DFT results

With r2SCAN+U, we obtain for FeF3 (Cmcm) a unit cell volume (32 atoms) of 426.6 Å³. With RPBE+D3, we obtain for GaAlNP (Pmc21) a cell volume V (8 atoms) of 124.5 Å³. Calculations on Sr3IrC3P2N (Pm) with PET-OMat-S (machine-learned potential) yield a unit-cell volume of 438.8 Å³ and a number of formula units Z of 2. Calculations on MgCoC (P4/nmm) with r2SCAN yield a unit cell volume of 73.32 Å³, a number of atoms in the cell of 6 and a volume per atom of 12.22 Å³. Calculations on LuHfN2 (R-3m) with r2SCAN yield a volume of the conventional unit cell (hexagonal axes) of 147.4 Å³, a number of formula units Z of 3 and a volume per atom of 12.28 Å³. With r2SCAN, we obtain for PbPo6Te2 (R-3) a unit cell volume (hexagonal axes) of 973.6 Å³ and a number of formula units Z of 3. With LAK, we obtain for IrO2 (P42/mnm) a cell volume (6 atoms) of 65.70 Å³. With PBEsol, we obtain for In3GaAlP4As (Cm) a unit-cell volume of 473.6 Å³, a number of formula units Z of 2 and a volume per atom of 23.68 Å³. Calculations on Li2Ni2C (P4/mmm) with r2SCAN+rVV10 yield a unit cell volume of 54.50 Å³ and a number of formula units Z of 1. Calculations on CuSbSe2 (Cm) with r2SCAN+rVV10 yield a unit cell volume of 210.6 Å³, a number of formula units Z of 2 and a volume per atom of 26.32 Å³. Calculations on SiC (P63/mmc) with PET-MAD-S 1.6 (machine-learned potential) yield a cell volume of 33.30 Å³ and a number of atoms in the cell of 4. With HSE12s, we obtain for Al5PBi2Sb2 (R3m) a conventional cell volume (hexagonal axes) of 850.4 Å³ and a number of formula units Z of 3.